Computed values

## In0.25Ga0.75As0.375P0.625/GaAs interface grown on GaAs(001)
HSE06 + SOC results
conduction band discontinuity ΔEc (positive if higher in GaAs): -0.106 eV
valence band discontinuity ΔEv (positive if higher in In0.25Ga0.75As0.375P0.625): -0.224 eV
theoretical energy gap of In0.25Ga0.75As0.375P0.625: 1.634 eV
theoretical energy gap of GaAs: 1.304 eV

## C9H12CuN2O7 [P-1]
r2SCAN+rVV10 results
N 2p orbital occupancy per atom: 3.8
nitrogen 2p band centre (filled states only, valence band top at zero): -5.51 eV
H 1s orbital occupancy per atom: 0.5
hydrogen 1s band centre (filled states only, valence band top at zero): -6.55 eV
Cu 3d orbital occupancy per atom: 9.2
copper 3d band centre (filled states only, valence band top at zero): -1.86 eV

## Tl3MnIn3I8 [R-3m]
r2SCAN+U+rVV10 results
magnetic moment per atom: 0.0 Bohr magnetons per atom

## RbTlFe2I8 [C2/m]
r2SCAN+U+rVV10 results
energy above the ground-state hull: 101 meV/atom
ρ: 4.55 g/cm³
spin-orbit-corrected formation energy per atom: -0.517 eV atom⁻¹

## AcPdPt2Ga2 [#164]
DFT-r2SCAN results
DOS at EF with SOC: 0.34 per eV per atom

## CsSbCl6 [#148], biaxially strained by +2.4% in the (0001) plane
DFT-HSE06 results
theoretical band-gap energy: 3.3 eV

## amorphous C43H29N15Si13 (1.940 g/cm3)
r2SCAN+rVV10 results
remark: a learned potential made the glass
modulus of elasticity in tension: 98.569 GPa
average number of nearest neighbors per atom: 3.274
mean bond length ⟨d⟩: 1.603 Å
ΔE_form: -0.089 eV atom⁻¹
pressure (p): 0.865 GPa

## EuGa2Se4 [Fddd]
DFT-HSE06 results
theoretical minimum direct band gap: 2.29 eV

## YLa3O [#221]
DFT-PBEsol results
density of states N(E) averaged over approximately EF ± 0.4 eV: 0.977 states/eV per atom

## In3O3N [R-3m], at 300 K
DFT-r2SCAN results
lattice contribution to the thermal conductivity parallel to a: 19 W/mK
phonon thermal conductivity along b: 19 W/mK
lattice part of the thermal conductivity along c: 21 W/mK

## CaMgCuGa [#12]
DFT-r2SCAN results
closest Cu–Ga contact distance: 2.50 Å
closest Mg–Cu contact distance: 2.64 Å
closest Ca–Cu contact distance: 2.92 Å

## YPt5As [#123]
MACE-MPA-0 (machine-learned potential) results
softest optical mode frequency at q = 0 (negative if unstable): 72.27 cm-1